DFT results

cubic Os7 Si6 Ti4 (Im-3m, No. 229); PBE; unit cell volume: 493.7 Å³; number of atoms in the cell: 34
copper (Cu); HSEsol; unit cell volume (4 atoms): 45.80 Å³; volume per atom: 11.45 Å³
orthorhombic silicon(IV) selenide (SiSe2) (Fdd2, No. 43); HSE06+D3; unit cell volume (72 atoms): 1884 Å³
tetragonal Al2 Ga1 O6 Sc1 (I-42m, No. 121); PBEsol; unit cell volume: 185.8 Å³; number of atoms in the cell: 20
monoclinic Fe3 Mn1 Ni2 Pt6 (C2/m, No. 12); HSE06 (remark: not the ground state); unit cell volume: 339.4 Å³; number of formula units Z: 2
monoclinic Al1 In1 O3 (C2/m, No. 12); SevenNet-0+D3(BJ) (machine-learned potential); unit cell volume: 221.9 Å³; number of formula units Z: 4
monoclinic S2 Sn3 (P21/m, No. 11); rev-vdW-DF2; unit cell volume: 264.8 Å³; number of atoms in the cell: 10
tetragonal Pt1 Rh1 Ti2 (P4/mmm, No. 123); r2SCAN; unit cell volume: 60.92 Å³; number of atoms in the cell: 4
Sr3HfTiMnO9 (P3m1); MACE-MPA-0 (machine-learned potential); unit cell volume: 188.9 Å³; number of formula units Z: 1
tetragonal Ca1 Mn1 Sn1 (P4/nmm, No. 129); HSE06 (remark: not the ground state); unit cell volume (Z = 2): 158.8 Å³
orthorhombic cadmium thioindate (CdIn2S4) (Aem2, No. 39); r2SCAN; unit cell volume (Z = 4): 732.9 Å³
orthorhombic Co1 Fe1 N4 Sr4 (Pnma, No. 62); r2SCAN; unit cell volume: 722.4 Å³; number of atoms in the cell: 40; volume per atom: 18.06 Å³
Lu4SnTe4 (C2/m); r2SCAN; unit cell volume (Z = 2): 563.1 Å³
hexagonal Cd5 La1 (P6/mmm, No. 191); r2SCAN+D3(BJ); unit cell volume: 142.2 Å³; number of formula units Z: 1
In2AlP2As (P3m1); PBEsol; unit cell volume: 147.2 Å³; number of formula units Z: 1
tetragonal Cu1 Li2 Ni1 O4 (I-4m2, No. 119); PBEsol; unit cell volume (Z = 2): 131.5 Å³